* MgLa on 6H-SiC(000-1): r2SCAN with HSE06 band edges (remark: this method failed its lab check) n-type SBH 1.68 eV, p-type SBH 1.23 eV
* Fm-3m silver(110)/Pna21 magnesium silicon nitride (010): r2SCAN+rVV10 with HSE06 band edges (remark: this method failed a lab check: a barrier's change between two metals on one substrate) n-type SBH 2.86 eV, p-type SBH 2.72 eV
* ditungsten boride/silicon(001) interface: r2SCAN with HSE06 band edges (remark: this method failed its lab check) n-type SBH 0.50 eV, p-type SBH 0.62 eV
* Im-3m tantalum(110)/F-43m YNiSb(110): r2SCAN+rVV10 with HSE06 band edges (remark: this method failed a lab check: a barrier's change between two metals on one substrate) n-type SBH 0.00 eV, p-type SBH 0.41 eV
* CoGa/InAlAs2(110) interface: r2SCAN with HSE06 band edges (remark: this method failed a lab check: a barrier's change between two contacts on one III–V crystal; this method failed a lab check: a barrier's change between two nitrides or other such compounds on Si or Ge) n-type SBH 0.488 eV, p-type SBH 0.872 eV
* P-3m1 titanium diselenide (0001)/P-4m2 AlInAs2(100) [zincblende (110)]: r2SCAN+rVV10 with HSE06 band edges (remark: this method failed a lab check: a barrier's change between two metals on one substrate) n-type SBH 1.21 eV, p-type SBH 0.186 eV
* Fd-3m MgCu2(110)/Pnma SrGd2O4(001): r2SCAN+rVV10 with HSE06 band edges (remark: this method failed a lab check: a barrier's change between two metals on one substrate; 4f levels left out) n-type SBH 1.84 eV, p-type SBH 3.25 eV
* PtIn2 on SiGe(001): r2SCAN with HSE06 band edges (remark: this method failed its lab check) n-type SBH 0.83 eV, p-type SBH 0.21 eV